DFT results

La3NO7 (space group P-1)
functional: r2SCAN
cell volume (44 atoms): 727.8 Å³

Br3S (space group Cm)
functional: PET-OMAD-S+D3(BJ) (machine-learned potential)
volume of the conventional unit cell: 419.9 Å³
number of atoms in the cell: 16

SnSi3O8 (space group C2)
functional: PBE
cell volume: 393.1 Å³
number of atoms in the cell: 24

TiSiN2O (space group Cc)
functional: PBEsol
unit cell volume (Z = 4): 281.8 Å³